{"compound": "tetragonal Zn2SnGeP4", "space_group": "I-4", "method": "AMSET without the carriers' screening of phonons (r²SCAN's bands fitted to HSE06's, with spin-orbit coupling)", "relative contribution of polar optical phonons to hole scattering in the pure crystal at 600 K [%]": 84, "p-type power factor anisotropy at 600 K (AMSET, best-axis peak over worst-axis value at the same doping)": 1.0, "maximum p-type power factor along the best axis at 600 K from AMSET [μW/(cm K²)]": 57.4, "σ (p = 10¹⁹ cm⁻³, 600 K, AMSET) [S/cm]": 94, "hole mobility at p = 10¹⁹ cm⁻³ and 600 K (AMSET) [cm²/(V s)]": 59}